Within r2SCAN meta-GGA, YSc2Ni9 [R-3m, No. 166] is found to have a states at the Fermi level of 0.82 per eV per atom. Ac2Cu2O5 [P42/m, No. 84] was studied in r2SCAN+U, where its density equals 8.26 g/cm³ and its energy above competing phases equals 54 meV/atom. Within r2SCAN+rVV10, NbNi2Te2Se [P21/m] is found to have a shear modulus of 20.7 GPa, a Young's modulus of 52.6 GPa, a Poisson ratio of 0.27, a density of 7.01 g/cm³, a hydrostatic bulk modulus of 31.9 GPa and a universal anisotropy index of 2.6. Within r2SCAN meta-GGA, Se 3d core-level photoemission in Sc2TeSe2 [Immm, No. 71] (reference: 2H-NbSe2, in space group 194) is found to have a binding energy from the valence band top of 53.37 eV, a binding energy shift of 0.27 eV, an initial state part of the shift of -0.33 eV and a screening part of the shift of 0.61 eV. Within r2SCAN+rVV10, SrTeS3 [Pnma, No. 62] is found to have a volume of 26 Å³/atom. CaBi2ScO6 [R3, No. 146] was studied in r2SCAN shifted to the HSE06 gap, where its calculated onset above band gap equals 0.33 eV, its onset of direct absorption at 10 per μm equals 1.62 eV, its direct absorption at 589 nm equals 0.00 per μm and its efficiency of an ideal solar cell 0.5 μm thick by direct absorption equals 13.3 %. A silver dopant on a cadmium site (Ag_Cd) in Cd2Sn2AsSb3 [C2, No. 5] (1 out of 8) was studied in r2SCAN meta-GGA, where its substitution energy equals 0.9 eV. Within r2SCAN shifted to the HSE06 gap, YbBiO4 [P2/c] is found to have a refractive index at long wavelengths of 2.38, an electronic permittivity of 5.64, a refractive index at 589 nm of 2.77, a birefringence at long wavelengths of 0.151, a birefringence at 589 nm of 0.225 and an onset of direct absorption at 1 per μm of 2.02 eV. The (3 1 1) surface plane of K2Pt [Fm-3m, No. 225] (thickness t = 11.3 Å) was studied in r2SCAN meta-GGA, where its surface ionization energy equals 2.8 eV. Ba4Nb2O9 [P-3m1, No. 164] was studied in r2SCAN shifted to the HSE06 gap, where its refractive index at 589 nm (across c) equals 2.06 and its refractive index at 589 nm (along c) equals 2.02. Within r2SCAN meta-GGA, Ca2OsIO6 [C2/m, No. 12] is found to have a nearest neighbours (Os–O) of 1.86 Å, a nearest neighbours (I–O) of 2.15 Å and a nearest neighbours (Ca–O) of 2.32 Å. aluminum titanate (Al2TiO5) [Cmc21, No. 36] was studied in r2SCAN meta-GGA (remark: signs depend on the cell's orientation), where its second-harmonic coefficient (d31) equals 3.05 pm/V, its second-harmonic coefficient (d33) equals 0.87 pm/V and its second-harmonic coefficient (d32) equals 0.53 pm/V. Within r2SCAN with HSE06 band edges, a nickel dopant on a tin site (Ni_Sn) in calcium orthostannate (Ca2SnO4) [Pbam, No. 55] (remark: further charges may be stable) is found to have a unpaired electrons (charge +2) of 0.00, a unpaired electrons (charge +1) of 1, a unpaired electrons (charge 0) of 0.00, a unpaired electrons (charge -1) of 1 and a unpaired electrons (charge -2) of 2. SrMg2(AsO4)2 [P-1] was studied in r2SCAN meta-GGA, where its strongest infrared line equals 781 cm-1, its strongest infrared line's intensity equals 694 km/mol, its total infrared intensity equals 6506 km/mol and its highest polar longitudinal frequency equals 925 cm-1. Within r2SCAN+rVV10, Am3Bi [P63/mmc, No. 194] is found to have a resistivity times mean free path along worst axis of 26.5 ×10⁻¹⁶ Ω m² and a spin polarisation of current of 33 %. A chlorine dopant on a selenium site (Cl_Se) in Ge4Se9 [Pca21, No. 29] (4a (0.15, 0.34, 0.48)) was studied in r2SCAN+rVV10 with HSE06 band edges, where its zero phonon line (hole capture at charge 0) equals 1.16 eV, its relaxation energy (hole capture at charge 0) equals 0.76 eV, its mean phonon energy (hole capture at charge 0) equals 14 meV, its lower bound on the Huang Rhys factor (hole capture at charge 0) equals 53.0 and its classical barrier to nonradiative capture (hole capture at charge 0) equals 0.05 eV. Within r2SCAN+U, Fe3(HPO4)4·4H2O [P21/c] is found to have an energy above hull of 5 meV/atom and a density of 2.82 g/cm³. Within OFR2, SnPb2CGe2 [I-4m2] is found to have a volume of 26 Å³/atom. CoNiIr4 [Cmc21] was studied in r2SCAN meta-GGA, where its resistivity times mean free path along worst axis equals 15.5 ×10⁻¹⁶ Ω m². Within PET-OMat-S (machine-learned potential), MgCo2Pd9 [I4/mmm, No. 139] is found to have a formation energy of -0.1 eV/atom. Within HSE06 hybrid DFT, the (1 0 1) surface plane of PdPt2F9 [C2, No. 5] (outermost layer PtF2, subsurface F, from the bulk band edges) is found to have a surface electron affinity of 7.5 eV. Within r2SCAN+rVV10, Na2TcBr6 [P21/c, No. 14] is found to have a quadrupole coupling size (Tc) of 2.47 MHz and a highest NQR line (Tc) of 0.405 MHz. Within r2SCAN meta-GGA, LaNb2O6 [C2/m, No. 12] is found to have a mean Bader basin volume (La) of 19.3 Å³, a mean Bader basin volume (Nb) of 9.6 Å³ and a mean Bader basin volume (O) of 14.9 Å³. Within HSE06 hybrid DFT, a vanadium dopant on a hafnium site in CdI2-type hafnium disulfide is found to have an emission width at 300 K (electron capture at charge 0) of 0.40 eV.